Co2Ni (Immm) was studied in r²SCAN, where its distance to the convex hull equals 40 meV atom⁻¹, its cohesive energy equals 4.68 eV atom⁻¹, its density of states at the Fermi level equals 1.06 per eV per atom, its bare Sommerfeld coefficient equals 7.47 mJ/(mol K²) and its ρ_calc equals 9.19 g/cc.

Sr3Fe2HfO9 (P-3m1) was studied in r2SCAN+U, where its distance to the convex hull equals 29 meV atom⁻¹, its density of states at the Fermi level equals 0.06 per eV per atom, its bare Sommerfeld coefficient equals 2.0 mJ/(mol K²), its ρ_calc equals 6.32 g/cc and its heat of formation with spin-orbit effects included equals -2.709 eV atom⁻¹.

Within r²SCAN, Rh8InSb2 (Immm) is found to have a distance to the convex hull of 82 meV atom⁻¹, a cohesive energy of 4.85 eV atom⁻¹, a density of states at the Fermi level of 0.73 per eV per atom, a bare Sommerfeld coefficient of 19.0 mJ/(mol K²), a ρ_calc of 11.12 g/cc and a heat of formation with spin-orbit effects included of -0.213 eV atom⁻¹.

Within r²SCAN, ScNiRhAu (Pmmm) is found to have a distance to the convex hull of 23 meV atom⁻¹, a cohesive energy of 4.99 eV atom⁻¹, a density of states at the Fermi level of 0.75 per eV per atom, a bare Sommerfeld coefficient of 7.08 mJ/(mol K²), a ρ_calc of 11.24 g/cc and a heat of formation with spin-orbit effects included of -0.624 eV atom⁻¹.